Formula & Space group & Method & Remark & Result \\
\hline
CdSnP$_{2}$ (cadmium tin diphosphide) & Pna2$_{1}$, No. 33 & r²SCAN & - & cell volume V 408.5 Å³; number of atoms in the cell 16 \\
WMoSe2Te2 & P3m1 & PBE+D3(BJ) & - & cell volume 131.6 Å³; number of formula units Z 1 \\
Ca$_{2}$PbO$_{4}$ (dicalcium lead tetraoxide) & Pbam, No. 55 & r²SCAN & - & unit cell volume (Z = 2) 193.2 Å³ \\
TaZn$_{2}$Si & P4/mmm, No. 123 & GGA-PBEsol & - & unit cell volume 57.34 Å³; number of formula units Z 1 \\
Ag$_{2}$PdF$_{5}$ & Immm, No. 71 & r²SCAN & - & volume of the conventional unit cell (Z = 2) 225.8 Å³ \\
MgGaAlS$_{3}$Te & P1, No. 1 & SCAN+rVV10 & - & volume of the unit cell (Z = 1) 170.0 Å³ \\
SiO2 & P6422 & BKS (force field) & - & unit-cell volume 124.3 Å³; number of atoms in the cell 9 \\
Ba$_{2}$Mg$_{4}$InSn$_{3}$ & P$\bar{4}$m2, No. 115 & PET-OMat-S (machine-learned potential) & - & volume of the unit cell 298.3 Å³; number of atoms in the cell 10; volume per atom 29.83 Å³ \\
NiPd$_{7}$Al$_{8}$ & R3, No. 146 & GGA-PBEsol & - & unit cell volume (hexagonal axes, Z = 3) 672.6 Å³ \\
KBiTe2 & R-3m & r²SCAN & - & unit-cell volume (hexagonal axes) 446.8 Å³; number of atoms in the cell 12 \\
In$_{7}$IrVO$_{8}$ & F$\bar{4}$3m, No. 216 & r²SCAN & - & volume of the unit cell 1057 Å³; number of formula units Z 4 \\
CdAl$_{4}$As$_{2}$P$_{2}$S & Pm, No. 6 & HSE & - & unit cell volume (20 atoms) 444.7 Å³; volume per atom 22.23 Å³ \\
AlInPAs & Pm, No. 6 & PET-OMAD-S (machine-learned potential) & - & volume of the unit cell 288.4 Å³; number of formula units Z 3 \\
ordered Sn$_{0.5}$Ge$_{0.25}$Si$_{0.25}$ & P3m1, No. 156 & BEEF-vdW & - & cell volume 235.8 Å³; number of atoms in the cell 8 \\
NaNbO$_{3}$ (sodium metaniobate) & P4mm, No. 99 & vdW-DF3-opt2 & - & unit-cell volume 62.62 Å³; number of atoms in the cell 5 \\
Ni2Ge & Pnma & MACE-MPA-0 (machine-learned potential) & - & unit cell volume (Z = 4) 142.7 Å³ \\
ordered Ba$_{0.6}$Sr$_{0.4}$TiO$_{3}$ & C2/m, No. 12 & BEEF-vdW & - & unit cell volume 640.0 Å³; number of atoms in the cell 50 \\
LiGaSi$_{2}$SeS & P$\bar{3}$m1, No. 164 & r2SCAN+rVV10 & - & unit cell volume (12 atoms) 248.4 Å³ \\
CSi$_{2}$ & P3m1, No. 156 & non-SCC DFTB (tight binding) & doubtful: it relaxed to a cell whose proportions differ from the given one's by over 8% & volume of the unit cell (6 atoms) 91.45 Å³; volume per atom 15.24 Å³ \\
LaIr2In5 & Immm & r²SCAN & - & volume of the unit cell (16 atoms) 361.9 Å³ \\
SnGe3 & P-4m2 & PET-OMat-S (machine-learned potential) & - & unit cell volume 108.0 Å³; number of formula units Z 1 \\
Na$_{2}$CuP & Pnma, No. 62 & r²SCAN & - & unit cell volume 351.7 Å³; number of atoms in the cell 16; volume per atom 21.98 Å³ \\
Rh$_{4}$CoNi$_{5}$ & C2/m, No. 12 & MACE-MPA-0 (machine-learned potential) & - & unit cell volume (20 atoms) 249.0 Å³ \\
TaNb$_{14}$Zn & P4/mmm, No. 123 & r²SCAN & - & unit cell volume 285.4 Å³; number of atoms in the cell 16; volume per atom 17.84 Å³ \\